Computed values

Mo$_{3}$O$_{7}$F$_{2}$ [Ama2, No. 40] was studied in DFT (r2SCAN), where its shear modulus G equals 88 GPa and its Young's modulus E equals 227 GPa.
Sr3Fe2O7 [Cmcm] was studied in DFT (r2SCAN), where its shear modulus G equals 80 GPa and its Young's modulus E equals 201 GPa.
Within DFT (r2SCAN), Ba$_{3}$Sc$_{2}$NbO$_{9}$ [P-3m1, No. 164] is found to have a shear modulus G of 83.7 GPa, a Young's modulus E of 211 GPa, a Poisson ratio (ν) of 0.26, a theoretical density of 5.76 g/cm^3, a hydrostatic bulk modulus of 146 GPa and a universal anisotropy factor A$_{U}$ of 0.04.
Within DFT (r2SCAN), Ti$_{4}$PdIn [P4/mmm, No. 123] is found to have a shear modulus G of 55.7 GPa, a Young's modulus E of 146 GPa, a Poisson ratio (ν) of 0.31, a theoretical density of 6.63 g/cm^3, a hydrostatic bulk modulus of 126 GPa and a universal anisotropy factor A$_{U}$ of 2.3.
MnPt$_{5}$ [Cmmm, No. 65] was studied in DFT (r2SCAN), where its shear modulus G equals 84.9 GPa, its Young's modulus E equals 228 GPa, its Poisson ratio (ν) equals 0.34, its theoretical density equals 18.9 g/cm^3, its hydrostatic bulk modulus equals 239 GPa and its universal anisotropy factor A$_{U}$ equals 0.56.
Within r2SCAN+rVV10, CuInZrTe$_{3}$ [Cmcm, No. 63] is found to have a shear modulus G of 20.0 GPa, a Young's modulus E of 50.7 GPa, a Poisson ratio (ν) of 0.27, a theoretical density of 6.70 g/cm^3, a hydrostatic bulk modulus of 35.4 GPa and a universal anisotropy factor A$_{U}$ of 2.9.
Within r2SCAN+rVV10, ordered AlSb$_{0.75}$As$_{0.25}$ [P-43m, No. 215] is found to have a shear modulus G of 34.7 GPa, a Young's modulus E of 87.5 GPa, a Poisson ratio (ν) of 0.26, a theoretical density of 4.14 g/cm^3, a hydrostatic bulk modulus of 61.2 GPa and a universal anisotropy factor A$_{U}$ of 0.46.
LaB$_{3}$O$_{6}$ [P2$_{1}$/c, No. 14] was studied in DFT (r2SCAN), where its shear modulus G equals 112 GPa, its Young's modulus E equals 279 GPa, its Poisson ratio (ν) equals 0.25, its theoretical density equals 4.88 g/cm^3, its hydrostatic bulk modulus equals 183 GPa and its universal anisotropy factor A$_{U}$ equals 0.23. As measured, LaB3O6 (monoclinic, C2/c) has a density of 4.18 g/cm³ (single crystal).
HfRuPtCu [Pmmm, No. 47] was studied in DFT (r2SCAN), where its shear modulus G equals 89.2 GPa, its Young's modulus E equals 235 GPa, its Poisson ratio (ν) equals 0.32, its theoretical density equals 14.9 g/cm^3, its hydrostatic bulk modulus equals 214 GPa and its universal anisotropy factor A$_{U}$ equals 1.1.
Ba$_{2}$ZnGe [P2$_{1}$/m, No. 11] was studied in DFT (r2SCAN), where its shear modulus G equals 13.4 GPa, its Young's modulus E equals 33.7 GPa, its Poisson ratio (ν) equals 0.26, its theoretical density equals 4.92 g/cm^3, its hydrostatic bulk modulus equals 21.9 GPa and its universal anisotropy factor A$_{U}$ equals 1.0.
Within DFT (r2SCAN), GeAs$_{2}$O$_{7}$ [P-1, No. 2] is found to have a shear modulus G of 40.2 GPa, a Young's modulus E of 102 GPa, a Poisson ratio (ν) of 0.27, a theoretical density of 4.27 g/cm^3, a hydrostatic bulk modulus of 69.2 GPa and a universal anisotropy factor A$_{U}$ of 1.7.
AlHfN2 [P4/mmm] was studied in DFT (r2SCAN), where its shear modulus G equals 146 GPa and its Young's modulus E equals 365 GPa.